Calculated properties

Q: What does r²SCAN give for LiCuBr2 (I-42d)?
A: The unit-cell volume is 379.5 Å³, the number of formula units Z is 4 and the volume per atom is 23.72 Å³.

Task: estimate the HSEsol result for SrGa$_{2}$Te$_{2}$Se$_{2}$ (Cccm).
Answer: unit-cell volume (Z = 4) 824.0 Å³

Q: What does r²SCAN give for Ti3MoZn2 (Cmmm)?
A: The unit-cell volume is 185.7 Å³ and the number of formula units Z is 2.

Q: What does r2SCAN+D3(BJ) give for Ga$_{4}$Al$_{3}$As$_{3}$Sb$_{4}$ (R3m)?
A: The unit-cell volume (hexagonal axes, Z = 3) is 1093 Å³.

Task: estimate the SevenNet-l3i5 (machine-learned potential) result for Na4RuIrO6 (C2).
Answer: unit-cell volume (24 atoms) 281.8 Å³ and volume per atom 11.74 Å³

Task: estimate the r²SCAN result for Mg$_{2}$Cd$_{2}$Te$_{3}$S (Pm).
Answer: unit-cell volume 273.2 Å³ and number of formula units Z 1

Q: What does LDA give for LaBiAl$_{2}$O$_{6}$ (P4/mmm)?
A: The unit-cell volume (10 atoms) is 104.1 Å³.

Q: What does GGA-PBEsol give for HfTaSi$_{2}$ (P4/mmm)?
A: The unit-cell volume is 70.01 Å³ and the number of formula units Z is 1.

Task: estimate the GGA-PBEsol result for AuTlSe$_{2}$ (I$\bar{4}$m2).
Answer: unit-cell volume (8 atoms) 195.4 Å³

Task: estimate the GGA-PBEsol result for SnGe$_{7}$ (I$\bar{4}$2m).
Answer: unit-cell volume 387.4 Å³ and number of atoms in the cell 16

Q: What does r²SCAN give for Ti2TaCo3 (Cm)?
A: The unit-cell volume (Z = 4) is 320.7 Å³.

Task: estimate the rev-vdW-DF2 result for CuBr3 (P3121).
Answer: unit-cell volume (Z = 3) 331.2 Å³

Q: What does HSEsol give for chalcopyrite AgInSe$_{2}$ (I$\bar{4}$2d)?
A: The unit-cell volume (Z = 4) is 434.7 Å³ and the volume per atom is 27.17 Å³.

Task: estimate the rev-vdW-DF2 result for WSn2S6 (P-3m1).
Answer: unit-cell volume 190.8 Å³ and number of formula units Z 1

Task: estimate the GGA-PBEsol result for VO (P$\bar{6}$2m) (remark: doubtful).
Answer: unit-cell volume (6 atoms) 56.68 Å³

Q: What does GGA-PBEsol give for Mn$_{3}$Co$_{3}$Ga$_{2}$N$_{2}$ (Pmmm)?
A: The unit-cell volume is 101.7 Å³ and the number of formula units Z is 1.

Q: What does EAM (force field) give for WAl$_{5}$ (P6$_{3}$22)?
A: The unit-cell volume (12 atoms) is 202.7 Å³.

Task: estimate the LDA result for half-Heusler ZrNiSn (F$\bar{4}$3m).
Answer: unit-cell volume 217.7 Å³, number of atoms in the cell 12 and volume per atom 18.14 Å³

Task: estimate the r²SCAN result for ThIrGe$_{3}$ (I4mm).
Answer: unit-cell volume (Z = 2) 195.5 Å³

Task: estimate the PET-OMat-S+D3(BJ) (machine-learned potential) result for PSeS (C2/m).
Answer: unit-cell volume 509.8 Å³ and number of atoms in the cell 24

Q: What does HSE give for TaSiP (P4/nmm)?
A: The unit-cell volume (6 atoms) is 89.25 Å³.

Q: What does MACE-MPA-0 (machine-learned potential) give for YFeO$_{3}$ (R$\bar{3}$)?
A: The unit-cell volume (hexagonal axes) is 354.7 Å³, the number of formula units Z is 6 and the volume per atom is 11.82 Å³.

Task: estimate the PET-MAD-S 1.6 (machine-learned potential) result for HgSnSeTe (P4/mmm).
Answer: unit-cell volume 111.6 Å³, number of formula units Z 1 and volume per atom 27.90 Å³

Q: What does WC give for K2SBr3Cl3 (Fmm2)?
A: The unit-cell volume (36 atoms) is 982.5 Å³.